Calculated properties

With DFT (PBEsol), we obtain for niobium antimonide (NbSb2) (space group C2/m) a cell volume V (12 atoms) of 265.9 Å³. With r²SCAN+rVV10, we obtain for TaBr2F2 (space group Immm) a cell volume V (Z = 4) of 423.4 Å³ and a volume per atom of 21.17 Å³.